Computed values

r²SCAN gives orthorhombic AlY3Ge3 [Cmcm, #63] an ε_2^inter(3 eV) of 16 and an ε_2^inter(5 eV) of 9.8.

PBE0 gives Y on Hf's site next to interstitial F in monoclinic HfO2 [P21/c] (remark: Y_Hf–F_i(0) can rearrange into a lower defect; the host may rearrange around Y_Hf–F_i(0); the host may rearrange around Y_Hf–F_i(-1); Y_Hf–F_i can rearrange into a lower defect) an ε(0/−1) − E_v of 1.15 eV.

r2SCAN+U+rVV10 gives CoInF7 [C2221] a calculated electronic band gap of 1.77 eV.

r2SCAN+rVV10 gives orthorhombic Ag2BaAsSe4 [I222, #23] a shear modulus of elasticity of 10.2 GPa, an elastic modulus (E) of 28.2 GPa, a Poisson's ratio of 0.38, a crystal density of 5.77 g/cm^3, a bulk modulus −V(∂P/∂V) of 37.4 GPa and a universal elastic anisotropy index of 1.5.

r²SCAN predicts that Ti3Pd7 [C2/m] has an occupation n_3d per Ti atom of 2.7, a DOS-weighted average of E − E_F over occupied Ti 3d states of -2.48 eV, an occupation n_4d per Pd atom of 9.3 and a DOS-weighted average of E − E_F over occupied Pd 4d states of -3.64 eV.

r²SCAN predicts that rhombohedral Ga4NiRh2La [R-3m, #166] has a cell length a of 4.198 Å, a c-axis length of 26.66 Å, a crystal density of 8.354 g/cm^3, a mean nearest-neighbour (NN) spacing of 2.582 Å and a smallest interatomic separation of 2.484 Å.

r²SCAN gives V-phase Al5Cu6Mg2 a shear modulus of elasticity of 68.2 GPa, an elastic modulus (E) of 170 GPa, a Poisson's ratio of 0.25, a crystal density of 5.11 g/cm^3, a bulk modulus −V(∂P/∂V) of 113 GPa and a universal elastic anisotropy index of 0.00.

r²SCAN predicts that rhombohedral TiCr3Cu2S8 [R-3m, #166] has a total magnetic moment per atom of 0.58 μB per atom.